## NbBSe (#166)
HSE06+D3(BJ) results
lowest optical phonon at the zone centre (negative if imaginary): 111.5 cm⁻¹

## MgHgTe2 (P3m1), at 3 GPa
r2SCAN results
lowest optical phonon at the zone centre (negative if imaginary): 20.00 cm⁻¹
mean lattice thermal conductivity at 300 K: 1.054 W/(m K)
lattice thermal conductivity across the c axis at 300 K: 1.240 W/(m K)
lattice thermal conductivity along the c axis at 300 K: 0.683 W/(m K)
mean lattice thermal conductivity at 300 K with a single isotope of each element: 1.058 W/(m K)

## chlorine (#14)
HSE06+D3 results
remark: doubtful: it relaxed to a cell whose proportions differ from the given one's by over 8%
lowest optical phonon at the zone centre (negative if imaginary): 43.96 cm⁻¹

## rutile-type ZrO2 (P42/mnm), +1% biaxial strain in the (001) plane
r2SCAN results
lowest optical phonon at the zone centre (negative if imaginary): 125.0 cm⁻¹
mean lattice thermal conductivity at 300 K: 16.94 W/(m K)
lattice thermal conductivity across the c axis at 300 K: 14.56 W/(m K)
lattice thermal conductivity along the c axis at 300 K: 21.70 W/(m K)
mean lattice thermal conductivity at 300 K with a single isotope of each element: 17.19 W/(m K)
observed: unstrained ZrO2 (cubic, Fm-3m): thermal conductivity = 2 W/(m K) (ceramic); unstrained ZrO2 (fluorite, Fm-3m): thermal conductivity = 2.1 W/(m K); unstrained ZrO2 (phase not stated): thermal conductivity = 2 W/(m K) (273 to 1473 K)

## Ba<sub>2</sub>CaO<sub>3</sub> (#15)
r2SCAN results
lowest optical phonon at the zone centre (negative if imaginary): 47.02 cm⁻¹
mean electronic relative permittivity: 3.708
long-wavelength refractive index (mean over directions): 1.925

## CaPdNiP<sub>2</sub> (#119)
PET-OMat-S (machine-learned potential) results
lowest optical phonon at the zone centre (negative if imaginary): 94.66 cm⁻¹

## In<sub>2</sub>AlN<sub>3</sub> (#36)
r2SCAN results
lowest optical phonon at the zone centre (negative if imaginary): 105.5 cm⁻¹
mean lattice thermal conductivity at 300 K: 48.97 W/(m K)
mean lattice thermal conductivity at 300 K with a single isotope of each element: 49.25 W/(m K)

## TaZrMo<sub>2</sub>P<sub>4</sub> (#25)
PET-OMAD-S (machine-learned potential) results
lowest optical phonon at the zone centre (negative if imaginary): 114.4 cm⁻¹

## BaPtAs (P-6m2)
PBEsol results
lowest optical phonon at the zone centre (negative if imaginary): 71.44 cm⁻¹

## Mg<sub>2</sub>Ta<sub>2</sub>O<sub>7</sub> (#227)
r2SCAN results
lowest optical phonon at the zone centre (negative if imaginary): -128.1 cm⁻¹
mean electronic relative permittivity: 4.535
long-wavelength refractive index (mean over directions): 2.130
birefringence (extraordinary less ordinary index): 0.000

## CGe<sub>2</sub>Si<sub>5</sub> (#156), shear strain of +0.75% between the [11-20] and [1-100] directions
r2SCAN results
lowest optical phonon at the zone centre (negative if imaginary): 77.62 cm⁻¹

## PbBiVO5 (P-1), at 5 GPa
r2SCAN results
lowest optical phonon at the zone centre (negative if imaginary): 47.58 cm⁻¹
mean electronic relative permittivity: 5.409
long-wavelength refractive index (mean over directions): 2.326